Compound	Symmetry	Functional	Result
Rb2Ni(CO3)2	R-3m	r²SCAN+U	electron effective mass in the ab plane 2.7 m_0
SrHgSiS4	Ama2	r²SCAN+rVV10	electron effective mass along c 0.68 m_0; conduction-band effective mass along b 2.2 m_0; electron effective mass along the a axis 7.1 m_0